First-principles data

1. Lu3O7Sb (Cmcm, no. 63): HSE volume of the conventional unit cell (Z = 4) 557.0 Å³
2. BiCa2Mg2P2SbSr2 (Cm, no. 8): SevenNet-l3i5 (machine-learned potential) volume of the conventional unit cell 581.4 Å³, number of atoms in the cell 20